Calculated properties

According to DFT (r2SCAN), ordered Hf0.5Ti0.5Zn (Fm-3m, No. 225) has a Ti-site μ_spin magnitude (incl. SOC) of 0.38 μ_B.